r²SCAN gives CaScGe (space group P4/nmm) an absorption of a small sphere in water (400 to 700 nm) of 13 μm²/μm³ and an absorption of a small sphere in water (700 to 1350 nm) of 3.2 μm²/μm³.